We ran r²SCAN+rVV10 on GeP₂Se₆ [R3] (T = 600 K) and found that its lattice thermal conductivity (a) is 1.8 W/(m K), its lattice thermal conductivity (b) is 1.8 W/(m K) and its lattice thermal conductivity (c) is 0.50 W/(m K). When ZnSc₂GeO₆ [R3] (T = 300 K) is calculated with r²SCAN, the lattice thermal conductivity is 5.8 W/(m K), the isotopically pure lattice thermal conductivity is 5.8 W/(m K), the lattice thermal conductivity in 100 nm grains is 3.8 W/(m K), the lattice thermal diffusivity is 2.0 mm²/s, the isochoric heat capacity is 2.90 MJ/(m³ K) and the heat capacity weighted anharmonic linewidth percent of frequency is 2.3. We ran r²SCAN+rVV10 on silicon(II) sulfide [Cmc2₁] (T = 300 K) and found that its lattice thermal conductivity is 13 W/(m K), its isotopically pure lattice thermal conductivity is 13 W/(m K), its lattice thermal conductivity in 100 nm grains is 9.6 W/(m K), its lattice thermal diffusivity is 8.3 mm²/s, its isochoric heat capacity is 1.52 MJ/(m³ K) and its heat capacity weighted anharmonic linewidth percent of frequency is 2.0. We ran r²SCAN+rVV10 on SrCaMgAsP [Cmc2₁] (T = 300 K) and found that its lattice thermal conductivity is 3.4 W/(m K), its isotopically pure lattice thermal conductivity is 3.4 W/(m K), its lattice thermal conductivity in 100 nm grains is 2.3 W/(m K), its lattice thermal diffusivity is 2.3 mm²/s, its isochoric heat capacity is 1.50 MJ/(m³ K) and its heat capacity weighted anharmonic linewidth percent of frequency is 1.4. When Ba₂Y₂O₅ [C2/m] (T = 600 K) is calculated with r²SCAN, the lattice thermal conductivity (a) is 2.5 W/(m K), the lattice thermal conductivity (b) is 2.7 W/(m K) and the lattice thermal conductivity (c) is 2.0 W/(m K). We ran r²SCAN on CaSnO₂S [P4mm] (T = 300 K) and found that its lattice thermal conductivity is 14 W/(m K), its isotopically pure lattice thermal conductivity is 14 W/(m K), its lattice thermal conductivity in 100 nm grains is 8.3 W/(m K), its lattice thermal diffusivity is 6.8 mm²/s, its isochoric heat capacity is 2.00 MJ/(m³ K) and its heat capacity weighted anharmonic linewidth percent of frequency is 1.4. When NaFe₂(HPO₄)(PO₄) [P1̄] (T = 300 K) is calculated with r²SCAN+U, the lattice thermal conductivity (a) is 1.4 W/(m K), the lattice thermal conductivity (b) is 1.2 W/(m K) and the lattice thermal conductivity (c) is 1.0 W/(m K). When La6NiGe2S14 [P3] (at 600 K) is calculated with r²SCAN, the lattice thermal conductivity (a) is 0.84 W/(m K), the lattice thermal conductivity (b) is 0.84 W/(m K) and the lattice thermal conductivity (c) is 1.0 W/(m K).